First-principles data

Within r2SCAN, rhombohedral Zr2AuAl3 in R-3m (remark: metallic, and in good metals electrons carry most of the heat) is found to have an electronic thermal conductivity from the Wiedemann–Franz law at 300 K of 16 W/m·K, a bulk-to-shear modulus ratio of 1.49, a compressional wave velocity of 5.93 km/s, a transverse elastic wave velocity vt of 3.53 km/s, a vm of 3.91 km/s, a Debye characteristic temperature of 447 K and a minimum lattice thermal conductivity κ_min of 1.1 W/m·K.